Mg₈PtGe₂ (C2/m) by r²SCAN → density of states at the Fermi level with spin-orbit coupling 0.21 per eV per atom
HfNb₂Ga₄ (I4/mmm) by r²SCAN → density of states at the Fermi level with spin-orbit coupling 0.22 per eV per atom
Pd₈In₂Bi (P4/mmm) by r²SCAN → density of states at the Fermi level with spin-orbit coupling 0.26 per eV per atom
Pd4Pt5Zn2 (C2/m) by r²SCAN → density of states at the Fermi level with spin-orbit coupling 1.02 per eV per atom
DyIrSi3 (I4mm) by r²SCAN → density of states at the Fermi level with spin-orbit coupling 0.24 per eV per atom
ordered Ag₂Te₀.₅Se₂.₅ (I4/m) by r²SCAN → density of states at the Fermi level with spin-orbit coupling 0.46 per eV per atom
Ni₃Fe₂Sb(PO₄)₆ (R3) by r2SCAN+U → density of states at the Fermi level with spin-orbit coupling 0.18 per eV per atom
CaIrO₃ (R-3c) by r²SCAN → density of states at the Fermi level with spin-orbit coupling 0.24 per eV per atom, cohesion energy calculated with SO coupling 5.25 eV/atom
RaCaAs₂ (P-6m2) by r2SCAN+rVV10 → density of states at the Fermi level with spin-orbit coupling 0.019 per eV per atom
Sc₆CuSn₂ (P-62m) by r²SCAN → density of states at the Fermi level with spin-orbit coupling 0.64 per eV per atom
Ti₆InSb (Amm2) by r²SCAN → density of states at the Fermi level with spin-orbit coupling 0.59 per eV per atom
Pa₂Se₄Br (Ima2) by r2SCAN+rVV10 → density of states at the Fermi level with spin-orbit coupling 0.48 per eV per atom